crystal & symmetry & case & functional & remark & result & experiment \\
\hline
FeIrP & F-43m & - & DFT-r2SCAN & - & wavelength at the reflectance minimum 520 nm; reflectance at the dip 56 % & - \\
Sr2AuAs & Fm-3m & on the lattice of Ba2AuAs & r2SCAN+D3(BJ) & - & calculated band gap 0.85 eV & - \\
CoNiZnGe & F-43m & - & DFT-r2SCAN & - & shear modulus μ 69.0 GPa; Young's modulus 182 GPa; ν 0.32; density 8.97 g cm⁻³; B 169 GPa; universal elastic anisotropy (A_U) 0.85 & - \\
InLa2Pt4Si3 & P-4m2 & - & DFT-r2SCAN & - & plasma energy 4.28 eV; root-mean-square Fermi velocity 5.21 ×10⁵ m/s; product of resistivity and mean free path 14.8 ×10⁻¹⁶ Ω m²; plasma frequency along the direction where it is lowest 2.19 eV; maximum plasma frequency 5.01 eV; ρ × λ (best axis) 10.8 ×10⁻¹⁶ Ω m² & - \\
Ag4ScZr & P4/mmm & - & DFT-r2SCAN & - & atomic volume 18.7 A^3/atom & - \\
amorphous SiO2/HfO2 with a mixed-oxide dipole layer (75% Ge, 25% Sn) & - & - & DFT-r2SCAN & a learned potential made the glass & threshold voltage shift -0.062 V; added thickness 2.72 Å; ΔE per cation vs. crystalline oxide 0.444 eV & - \\
AgCaGe2Pd & I-4m2 & (112) surface plane, top layer Ge, then CaPdAg & DFT-r2SCAN & - & outward displacement of the outermost Ge atoms relative to the slab centre 0.11 Å & - \\
Hf2N2Se & Immm & (100) surface plane, t_film = 7.1 Å & DFT-PBEsol & - & E_vac − E_VBM 4.14 eV & - \\
CrMnO4 & Cmcm & - & r2SCAN+rVV10 & not the ground state & magnetization M 0.83 Bohr magnetons per atom & Mn0.5Cr0.5O2 (alloy, orthorhombically distorted rutile, CaCl2 type, Pnnm): saturation moment per atom 0.107 μB \\
InO3Si & P-31m & - & DFT-r2SCAN & - & number of electrons in occupied 2p states per O atom 5.0; oxygen 2p band centre (filled states only, valence band top at zero) -3.21 eV & - \\
orthorhombic BaTiO3 (100) with a tetragonal MoO2 (100) overlayer & - & - & r2SCAN+rVV10 & this method failed a lab check: work of separation & interfacial work of separation 0.546 J m⁻² & - \\
copper(I) sulfate & C2/c & T = 300 K & DFT-r2SCAN & - & third- to second-order force ratio F_3/F_2 in percent at classical thermal displacements 16 & - \\
Cs3F8W & I-42m & - & DFT-HSE06 & - & calculated band gap 3.37 eV & - \\
LaOPZn & R-3m & - & PET-OMat-S (machine-learned potential) & - & lowest zone-centre optic mode frequency (negative when imaginary) 75.14 1/cm; mean κ_lat (T = 300 K) 5.979 W/m-K; κ_lat ⊥ c at room temperature 7.107 W/m-K; c-axis lattice thermal conductivity at room temperature 3.723 W/m-K; isotopically pure lattice thermal conductivity κ_pure at room temperature, averaged over x, y and z 6.059 W/m-K & - \\
OSe8Te3 & C2 & - & rev-vdW-DF2 & - & ΔH_f -0.01 eV atom⁻¹ & - \\
Heusler AlTiZr2 & - & - & DFT-r2SCAN & - & ΔH_f -0.24 eV atom⁻¹ & - \\
C15 V2Zr & Fd-3m & - & DFT-r2SCAN & - & ΔH_f 0.05 eV atom⁻¹ & - \\
B2MgMn2O6 & R-3 & - & r2SCAN+U & - & separation of the two highest valence bands in the VBM spin channel 0.29 eV & - \\
CsO3RhSr & C2/m & - & DFT-r2SCAN & - & magnetization M 0.00 Bohr magnetons per atom & - \\
BeHgSe2 & Pna2_1 & - & r2SCAN+rVV10 & - & ΔH_f -0.56 eV atom⁻¹ & - \\
GdY7O12 & I212121 & - & r2SCAN and HSE06 & - & ε_∞ 3.53; ε_0 − ε_∞ 9.18; refractive index n 1.88; birefringence 0.000; sub-bandgap reflectance 0.093; electronic polarisability 32.9 Å³ per formula unit & - \\
GeY & Pnma & - & DFT-r2SCAN & - & magnetization M 0.00 Bohr magnetons per atom & - \\
amorphous Sb40Si22Se38 & - & - & r2SCAN with HSE06's shift & a learned potential made the glass & refractive index at 1550 nm 3.837 & - \\
BZr2 & C2/m & - & DFT-r2SCAN & - & interband ε_2 at 0.5 eV 41; interband ε_2 at 0.75 eV 49; interband ε_2 at 1 eV 51; interband ε_2 at 1.25 eV 44; interband ε_2 at 1.5 eV 34; interband ε_2 at 2 eV 23 & - \\